Simulation summary

r²SCAN+U predicts that KTlCu2F6 (space group I422) has an electrons per atom (filled shells, Cu 3d) of 9.1, a band centre from the valence band top (filled shells, Cu 3d) of -3.49 eV, an electrons per atom (filled shells, F 2p) of 5.7 and a band centre from the valence band top (filled shells, F 2p) of -3.38 eV. r²SCAN gives Sn₃ZrF₁₀ (space group Cmcm) an electrons per atom (filled shells, Zr 4d) of 1.5, a band centre from the valence band top (filled shells, Zr 4d) of -4.71 eV, an electrons per atom (filled shells, Sn 5s) of 1.8, a band centre from the valence band top (filled shells, Sn 5s) of -2.94 eV, an electrons per atom (filled shells, Sn 5p) of 0.7 and a band centre from the valence band top (filled shells, Sn 5p) of -3.75 eV. r²SCAN+U+rVV10 gives V3Br8 (space group R-3m) an electrons per atom (filled shells, V 3d) of 3.6, a band centre from the Fermi level (filled shells, V 3d) of -2.14 eV, an electrons per atom (filled shells, Br 4p) of 5.4 and a band centre from the Fermi level (filled shells, Br 4p) of -3.30 eV. r²SCAN+rVV10 predicts that C11H11F3N2O3S (space group P-1) has an electrons per atom (filled shells, N 2p) of 3.5, a band centre from the valence band top (filled shells, N 2p) of -4.28 eV, an electrons per atom (filled shells, S 3p) of 1.4, a band centre from the valence band top (filled shells, S 3p) of -7.75 eV, an electrons per atom (filled shells, F 2p) of 5.1 and a band centre from the valence band top (filled shells, F 2p) of -7.01 eV. r²SCAN gives Al₆AuY₂Ge₄ (space group R3̄m) an electrons per atom (filled shells, Ge 4s) of 1.3, a band centre from the Fermi level (filled shells, Ge 4s) of -9.60 eV, an electrons per atom (filled shells, Ge 4p) of 3.2 and a band centre from the Fermi level (filled shells, Ge 4p) of -3.61 eV. r²SCAN gives TiTlKF₆ (space group P312) an electrons per atom (filled shells, K 3p) of 6.0, a band centre from the valence band top (filled shells, K 3p) of -10.31 eV, an electrons per atom (filled shells, Tl 6s) of 1.9, a band centre from the valence band top (filled shells, Tl 6s) of -1.39 eV, an electrons per atom (filled shells, Tl 6p) of 0.3 and a band centre from the valence band top (filled shells, Tl 6p) of -2.87 eV. r²SCAN predicts that Mo₁₄VTi (space group Cmmm) has an electrons per atom (filled shells, Ti 3d) of 2.8, a band centre from the Fermi level (filled shells, Ti 3d) of -1.80 eV, an electrons per atom (filled shells, V 3d) of 3.8, a band centre from the Fermi level (filled shells, V 3d) of -1.79 eV, an electrons per atom (filled shells, Mo 4d) of 5.2 and a band centre from the Fermi level (filled shells, Mo 4d) of -2.76 eV. r²SCAN gives K₂B₁₂F₁₂·2H₂O (space group P2₁/c) an electrons per atom (filled shells, O 2p) of 5.0, a band centre from the valence band top (filled shells, O 2p) of -3.91 eV, an electrons per atom (filled shells, F 2p) of 5.5 and a band centre from the valence band top (filled shells, F 2p) of -5.11 eV. r²SCAN predicts that InZr2(PO4)3 (space group R-3c) has an electrons per atom (filled shells, P 3p) of 1.0, a band centre from the valence band top (filled shells, P 3p) of -5.76 eV, an electrons per atom (filled shells, O 2p) of 5.0 and a band centre from the valence band top (filled shells, O 2p) of -3.40 eV. r²SCAN+U+rVV10 gives MnAg₂TlCl₆ (space group P1) an electrons per atom (filled shells, Tl 6s) of 2.0, a band centre from the Fermi level (filled shells, Tl 6s) of -3.44 eV, an electrons per atom (filled shells, Tl 6p) of 0.8, an electrons per atom (filled shells, Ag 4d) of 9.7, a band centre from the Fermi level (filled shells, Ag 4d) of -2.82 eV and an electrons per atom (filled shells, Mn 3d) of 5.2. r²SCAN predicts that cubic BiBa₂SbO₆ has an electrons per atom (filled shells, Ba 5p) of 5.9, a band centre from the valence band top (filled shells, Ba 5p) of -12.14 eV, an electrons per atom (filled shells, Bi 6s) of 1.7, a band centre from the valence band top (filled shells, Bi 6s) of -8.07 eV, an electrons per atom (filled shells, Bi 6p) of 1.2 and a band centre from the valence band top (filled shells, Bi 6p) of -4.89 eV. r²SCAN gives CoTa₄Si (space group P4/mcc) an electrons per atom (filled shells, Ta 5d) of 4.0, a band centre from the Fermi level (filled shells, Ta 5d) of -2.27 eV, an electrons per atom (filled shells, Co 3d) of 7.8, a band centre from the Fermi level (filled shells, Co 3d) of -2.29 eV, an electrons per atom (filled shells, Si 3p) of 3.0 and a band centre from the Fermi level (filled shells, Si 3p) of -4.19 eV. r²SCAN predicts that Sc6C2NS3 (space group C2/m) has an electrons per atom (filled shells, Sc 3d) of 1.6, a band centre from the Fermi level (filled shells, Sc 3d) of -3.37 eV, an electrons per atom (filled shells, C 2p) of 3.5, a band centre from the Fermi level (filled shells, C 2p) of -2.40 eV, an electrons per atom (filled shells, N 2p) of 4.3 and a band centre from the Fermi level (filled shells, N 2p) of -3.79 eV. r²SCAN+rVV10 gives CsAlThS4 (space group P21/m) an electrons per atom (filled shells, Cs 5p) of 6.0, a band centre from the valence band top (filled shells, Cs 5p) of -7.50 eV, an electrons per atom (filled shells, Al 3p) of 1.6, an electrons per atom (filled shells, Th 6d) of 2.2, an electrons per atom (filled shells, Th 5f) of 0.6 and a band centre from the valence band top (filled shells, Th 5f) of -1.48 eV. r²SCAN predicts that Zr3Ti3Ga2Si (space group P-62m) has an electrons per atom (filled shells, Ga 4p) of 2.6, a band centre from the Fermi level (filled shells, Ga 4p) of -1.77 eV, an electrons per atom (filled shells, Si 3p) of 3.2 and a band centre from the Fermi level (filled shells, Si 3p) of -2.74 eV. r²SCAN gives Ru₅Sc₂Si₃ (space group Cmc2₁) an electrons per atom (filled shells, Sc 3d) of 1.8, a band centre from the Fermi level (filled shells, Sc 3d) of -2.27 eV, an electrons per atom (filled shells, Ru 4d) of 7.5, a band centre from the Fermi level (filled shells, Ru 4d) of -2.53 eV, an electrons per atom (filled shells, Si 3p) of 2.7 and a band centre from the Fermi level (filled shells, Si 3p) of -3.93 eV. r²SCAN gives Sn₃PtY (space group I4mm) an electrons per atom (filled shells, Sn 5p) of 2.7 and a band centre from the Fermi level (filled shells, Sn 5p) of -3.74 eV. r²SCAN gives SrAg4In4 (space group I4/m) an electrons per atom (filled shells, Ag 4d) of 9.8, a band centre from the Fermi level (filled shells, Ag 4d) of -5.01 eV, an electrons per atom (filled shells, In 5s) of 1.4, a band centre from the Fermi level (filled shells, In 5s) of -5.08 eV, an electrons per atom (filled shells, In 5p) of 2.2 and a band centre from the Fermi level (filled shells, In 5p) of -2.87 eV. r²SCAN+U gives NpGdRa₂O₆ (space group Fm3̄m) an electrons per atom (filled shells, Np 5f) of 3.6, a band centre from the valence band top (filled shells, Np 5f) of -1.87 eV, an electrons per atom (filled shells, O 2p) of 4.9 and a band centre from the valence band top (filled shells, O 2p) of -3.09 eV. r²SCAN+rVV10 predicts that VPtTe₄ (space group P2/m) has an electrons per atom (filled shells, Pt 5d) of 8.9, a band centre from the Fermi level (filled shells, Pt 5d) of -3.92 eV, an electrons per atom (filled shells, V 3d) of 3.8, a band centre from the Fermi level (filled shells, V 3d) of -1.42 eV, an electrons per atom (filled shells, Te 5s) of 1.9 and a band centre from the Fermi level (filled shells, Te 5s) of -11.36 eV. r²SCAN predicts that Pt₃LaP (space group I4mm) has an electrons per atom (filled shells, La 5d) of 2.1, a band centre from the Fermi level (filled shells, La 5d) of -3.39 eV, an electrons per atom (filled shells, La 4f) of 0.2, a band centre from the Fermi level (filled shells, La 4f) of -2.46 eV, an electrons per atom (filled shells, Pt 5d) of 8.8 and a band centre from the Fermi level (filled shells, Pt 5d) of -3.76 eV. r²SCAN predicts that Pd₆HfY (space group P4/mmm) has an electrons per atom (filled shells, Y 4d) of 2.0, a band centre from the Fermi level (filled shells, Y 4d) of -2.83 eV, an electrons per atom (filled shells, Hf 5d) of 2.7, a band centre from the Fermi level (filled shells, Hf 5d) of -3.22 eV, an electrons per atom (filled shells, Pd 4d) of 9.3 and a band centre from the Fermi level (filled shells, Pd 4d) of -2.95 eV. r²SCAN gives Ag₅MgCa₆ (space group P2/m) an electrons per atom (filled shells, Ag 4d) of 9.9 and a band centre from the Fermi level (filled shells, Ag 4d) of -4.95 eV. r²SCAN gives In₉Pt₄La₁₁ (space group Cmmm) an electrons per atom (filled shells, In 5s) of 1.2, a band centre from the Fermi level (filled shells, In 5s) of -5.42 eV, an electrons per atom (filled shells, In 5p) of 2.0 and a band centre from the Fermi level (filled shells, In 5p) of -1.68 eV.